Computed values

formula	symmetry	functional	remark	result
Hf2Co4AgAu	I4/mmm	GGA-PBEsol	-	volume of the unit cell 220.8 Å³; number of formula units Z 2
ordered Mg₀.₂₅Zn₀.₇₅Te	#121	PET-OMAD-S (machine-learned potential)	-	volume of the unit cell (16 atoms) 468.7 Å³; volume per atom 29.29 Å³
Bi12GeO20	I23	HSEsol	-	volume of the unit cell 1022 Å³; number of atoms in the cell 66
InAu₂Ca	#225	r²SCAN	-	volume of the unit cell (Z = 4) 340.7 Å³; volume per atom 21.29 Å³
SnMoV₂	#40	r²SCAN	-	volume of the unit cell (16 atoms) 248.4 Å³
AlPt₂Ca₂	#15	r²SCAN	-	volume of the unit cell 425.4 Å³; number of formula units Z 4
PtFe₃	#221	PW91	doubtful	volume of the unit cell (4 atoms) 46.93 Å³; volume per atom 11.73 Å³
ordered In₀.₂₅Ga₀.₇₅P₀.₇₅As₀.₂₅	#6	GFN1-xTB (tight binding)	-	volume of the unit cell 186.9 Å³; number of atoms in the cell 8
Ba₂H₃NS₆	#189	MACE-MPA-0 (machine-learned potential)	-	volume of the unit cell 275.6 Å³; number of formula units Z 1
perovskite samarium orthochromite	-	PBE+D3	-	volume of the unit cell (20 atoms) 225.2 Å³; volume per atom 11.26 Å³
InBPSb	#160	r²SCAN	-	volume of the unit cell (hexagonal axes) 263.0 Å³; number of atoms in the cell 12
lanthanum chromium oxide (LaCrO₃)	#167	PBE0	not the ground state	volume of the unit cell (hexagonal axes) 351.1 Å³; number of atoms in the cell 30
NiPt₄Co₂Mn	#10	GGA-PBEsol	-	volume of the unit cell 105.2 Å³; number of formula units Z 1
C15 HfCo2	Fd-3m	r2SCAN+D4	-	volume of the unit cell 325.2 Å³; number of formula units Z 8
NaAgI6	P-1	r²SCAN	-	volume of the unit cell 357.2 Å³; number of atoms in the cell 8
SiGe2N4	P21/m	PET-OMat-S (machine-learned potential)	-	volume of the unit cell (14 atoms) 167.7 Å³
Sr3CrN3	Cmcm	r²SCAN	-	volume of the unit cell (28 atoms) 509.9 Å³
CuAuNi₂	#119	EAM (force field)	-	volume of the unit cell (Z = 2) 100.7 Å³
Rh₃Fe₂NaO₈	#212	r2SCAN+U	-	volume of the unit cell 617.1 Å³; number of atoms in the cell 56; volume per atom 11.02 Å³
Y2Pd5SiGe	P4mm	GGA-PBEsol	-	volume of the unit cell 152.6 Å³; number of atoms in the cell 9; volume per atom 16.95 Å³
A15 AlV₃	-	HSE12	doubtful	volume of the unit cell (Z = 2) 107.4 Å³
ordered Ba₀.₅Sr₀.₅Fe₂O₄	#36	r2SCAN+U	-	volume of the unit cell 829.9 Å³; number of atoms in the cell 56
barium selenate (BaSeO₄)	#88	r²SCAN	-	volume of the unit cell 381.1 Å³; number of formula units Z 4; volume per atom 15.88 Å³
α-quartz silicon dioxide	#154	SCAN+rVV10	-	volume of the unit cell (9 atoms) 110.7 Å³; volume per atom 12.30 Å³